| crystal | space group | case | method | remark | result |
|---|---|---|---|---|---|
| crystalline W3HfN4 on amorphous ZrO2 with 7 O/nm² between them | - | - | r2SCAN with HSE06 band edges | a learned potential made the glass; doubtful | p-type SBH 3.231 eV |
| Zr3TiO8 | P-43m | -1.6% biaxial strain in the (001) plane | DFT (PBEsol) | - | atomic volume 10.5 Å^3/atom |
| Y<sub>4</sub>GaGeTe<sub>2</sub> | P2/m, monoclinic | - | r2SCAN+rVV10 | - | Ge 4s orbital occupancy per atom 1.4; occupied Ge 4s band center relative to the Fermi level -7.89 eV; Ge 4p orbital occupancy per atom 3.2; occupied Ge 4p band center relative to the Fermi level -1.45 eV; Te 5s orbital occupancy per atom 1.6; occupied Te 5s band center relative to the Fermi level -11.87 eV |
| C<sub>12</sub>H<sub>32</sub>CuLi<sub>2</sub>O<sub>18</sub> | P1, triclinic | - | r2SCAN+rVV10 | - | magnetization 0.023 T |
| Cs<sub>2</sub>HfBr<sub>4</sub>Cl<sub>2</sub> | C2/m, monoclinic | - | r2SCAN+rVV10 | - | atomic volume 32.9 Å^3/atom |
| Rb<sub>2</sub>GeS<sub>3</sub> | C2/m, monoclinic | point defect S<sub>Ge</sub> | r2SCAN+rVV10 with HSE06 band edges | - | spectral width of the emission at room temperature (h⁺ capture, initial q = -1) 0.56 eV |
| Cu<sub>2</sub>CdSiTe<sub>2</sub>Se<sub>2</sub> | Fmm2, orthorhombic | at 300 K | r2SCAN+rVV10 | - | size of cubic forces relative to harmonic forces in per cent for classical thermal motion 21; percentage contribution of four-phonon processes to the scattering of heat-carrying phonons 16; percentage contribution of tunneling to thermal conductivity 3 |
| La<sub>2</sub>Ag<sub>3</sub>InAl<sub>4</sub> | P-4m2, tetragonal | - | r2SCAN meta-GGA | - | ε<sub>2</sub>^inter(0.5 eV) 53; ε<sub>2</sub>^inter(0.75 eV) 27; ε<sub>2</sub>^inter(1 eV) 20; ε<sub>2</sub>^inter(1.25 eV) 20; ε<sub>2</sub>^inter(1.5 eV) 18; ε<sub>2</sub>^inter(2 eV) 20 |